Calculated properties

compound; space group; case; functional; density of states within about 0.4 eV of the Fermi energy [states/eV per atom]
Al1 Mn8 Ti3; No. 156; Hf(Ti) defect (next to 3 Al, 12 Mn and 1 Ti), 1 out of 9; DFT (PBEsol); 1.137
Al9 Mg5; No. 166; v(Al)^0 defect (site 3 of 3), cell size N_atoms = 56; LAK; 0.381